With r²SCAN, we obtain for Li2HgHF6 (No. 12) a field gradient Vzz (Li) of 0.036 ×10²¹ V/m², a quadrupole coupling size (Li) of 0.035 MHz, a highest NQR line (Li) of 0.018 MHz, a field gradient Vzz (H) of 0.70 ×10²¹ V/m² and a field gradient's asymmetry (H) of 0.25.

Calculations on CdLaPS (No. 166) (+5.4% shear deformation between [0001] and [1-100]) with PBEsol yield a hole mass (harmonic mean over directions) of 0.579 m_e, an energy relative to the unstrained cell of 6.828 meV/atom and a shear stress of 1.696 GPa.